Computed values

When AgCuTiTe3 (C2/m) is calculated with r2SCAN+rVV10, the shear modulus is 23 GPa and the Young's modulus is 59 GPa.
We ran r2SCAN on Ni12ZnSb3 (P4/mmm) and found that its shear modulus is 78.5 GPa, its Young's modulus is 207 GPa, its Poisson ratio is 0.32, its density is 9.68 g/cm³, its hydrostatic bulk modulus is 188 GPa and its universal anisotropy index is 0.39.
We ran r2SCAN on CsTi4Ge2Si2Te4 (C222) and found that its shear modulus is 28 GPa and its Young's modulus is 69 GPa.
We ran r2SCAN on Ba3CrN4 (Pnma) and found that its shear modulus is 28.5 GPa, its Young's modulus is 76.1 GPa, its Poisson ratio is 0.33, its density is 5.90 g/cm³, its hydrostatic bulk modulus is 75.0 GPa and its universal anisotropy index is 0.63.
When Mn2Pd7Sn3 (I4/mmm) is calculated with r2SCAN, the shear modulus is 30 GPa and the Young's modulus is 85 GPa.
We ran r2SCAN on Pd5SnTe (P4/mmm) and found that its shear modulus is 25.4 GPa, its Young's modulus is 71.7 GPa, its Poisson ratio is 0.41, its density is 10.4 g/cm³, its hydrostatic bulk modulus is 136 GPa and its universal anisotropy index is 4.2.
We ran r2SCAN on LiPdGa2 (Fm-3m) and found that its shear modulus is 33.4 GPa, its Young's modulus is 90.3 GPa, its Poisson ratio is 0.35, its density is 7.37 g/cm³, its hydrostatic bulk modulus is 101 GPa and its universal anisotropy index is 6.3.
We ran r2SCAN on La2Zn5In (Cmcm) and found that its shear modulus is 36 GPa and its Young's modulus is 91 GPa.
We ran r2SCAN+rVV10 on Ti5Te4 (I4/m) and found that its shear modulus is 30 GPa and its Young's modulus is 70 GPa.
We ran r2SCAN on Y5Mg4In17Sn4N30 (P3) and found that its shear modulus is 51 GPa and its Young's modulus is 136 GPa.
When Rb2MoS4 (Pnma) is calculated with r2SCAN+rVV10, the shear modulus is 10.6 GPa, the Young's modulus is 26.7 GPa, the Poisson ratio is 0.26, the density is 3.18 g/cm³, the hydrostatic bulk modulus is 18.9 GPa and the universal anisotropy index is 0.24.
When calcium metavanadate (CaV2O6) (P312) is calculated with r2SCAN+U, the shear modulus is 14 GPa and the Young's modulus is 37.5 GPa.
We ran r2SCAN on Li2YCuP2 (P3m1) and found that its shear modulus is 66 GPa and its Young's modulus is 157 GPa.
When PtCd (P4/mmm) is calculated with r2SCAN, the shear modulus is 53.8 GPa, the Young's modulus is 145 GPa, the Poisson ratio is 0.35, the density is 15 g/cm³, the hydrostatic bulk modulus is 159 GPa and the universal anisotropy index is 0.63.
We ran r2SCAN on Sr2Au4InSi3 (P-4m2) and found that its shear modulus is 32.7 GPa, its Young's modulus is 87.2 GPa, its Poisson ratio is 0.33, its density is 9.16 g/cm³, its hydrostatic bulk modulus is 86.9 GPa and its universal anisotropy index is 0.17.
When Fe3Ni5 (Cmmm) is calculated with r2SCAN, the shear modulus is 92.8 GPa, the Young's modulus is 241 GPa, the Poisson ratio is 0.30, the density is 8.68 g/cm³, the hydrostatic bulk modulus is 202 GPa and the universal anisotropy index is 1.1.